Computed values

formula & space group & system & theory & remark & result \\
\hline
TiSc2B6 & No. 191 & - & r²SCAN & - & shear modulus 224 GPa; Young's modulus 498 GPa; Poisson ratio 0.11; density 3.93 g/cm³; hydrostatic bulk modulus 213 GPa; universal anisotropy index 0.12 \\
P4/mmm MnPt(101) on Cmcm MgTi2O5(110) & - & - & r²SCAN+rVV10 & this method failed a lab check: work of separation & work of separation 1.02 J/m² \\
rh-In2O3 & - & interstitial O (O_i) & HSE06 & - & transition level above valence band (+2/+1) 0.09 eV; transition level below conduction band (+2/+1) 2.65 eV; transition level above valence band (+1/0) 0.91 eV; transition level below conduction band (+1/0) 1.83 eV \\
InV4Te8 & F-43m & - & r²SCAN+rVV10 & - & states at the Fermi level 0.067 per eV per atom \\
Cd16Au7Na6 & No. 225 & - & r²SCAN & - & unscreened plasma energy of free electrons 3.99 eV; lowest plasmon 7.48 eV; plasmonic quality −ε1/ε2 at 633 nm 1.0; sunlight absorbed by an opaque piece 23 %; daylight through a 10 nm film 23 %; mean interband ε2 from 800 to 2500 nm 51 \\
Cd2Hg2MgSe5 & No. 119 & - & r²SCAN + SOC & The undoped crystal's own electrons and holes change the coefficient by 10 μV/K or more up to 10¹⁸ per cm³ at 600 K and up to 10¹⁹ at 900 K, and the second set's often at heavier doping and lower temperature too. Those values, of which some even have their sign reversed, hang on the gap, and on giving electrons and holes the same relaxation time. r2SCAN usually makes a gap too narrow. HSE06 gives these bands a gap of 0.87 eV & undoped Seebeck coefficient (a, 300 K) -596 μV/K; undoped Seebeck coefficient (a, 600 K) -291 μV/K; undoped Seebeck coefficient (a, 900 K) -189 μV/K; undoped Seebeck coefficient (c, 300 K) -751 μV/K; undoped Seebeck coefficient (c, 600 K) -404 μV/K; undoped Seebeck coefficient (c, 900 K) -286 μV/K \\
Y3Ge5(010) (Fdd2)/thulium oxyiodide (001) (P4/nmm) Schottky contact & - & - & r²SCAN+rVV10 with HSE06 band edges & this method failed a lab check: a barrier's change between two metals on one substrate; 4f levels left out & electron barrier 0.61 eV; hole barrier 3.40 eV \\
ZrIr3(111) (Pm-3m)/bismuth niobate (010) (Pnna) & - & - & r²SCAN+rVV10 & this method failed a lab check: work of separation & work of separation 1.49 J/m² \\
Bi3La4Sr2O2 & No. 139 & - & r²SCAN+rVV10 & - & shear modulus 31.0 GPa; Young's modulus 78.8 GPa; Poisson ratio 0.27; density 7.07 g/cm³; hydrostatic bulk modulus 57.1 GPa; universal anisotropy index 0.08 \\
cubic perovskite BaGeO3(210) surface & No. 221 & - & r²SCAN+rVV10 & - & surface energy 0.82 J/m² \\
InPdTlF6 & No. 5 & - & r²SCAN shifted to the HSE06 gap & - & refractive index at 589 nm (at 40° from c) 1.56; refractive index at 589 nm (at 45° from a) 1.64; refractive index at 589 nm (along b) 1.64 \\
Pt6Rh5W & No. 71 & - & r²SCAN & - & reflectance (450 nm) 72 %; reflectance (550 nm) 74 %; reflectance (633 nm) 74 %; reflectance (650 nm) 75 % \\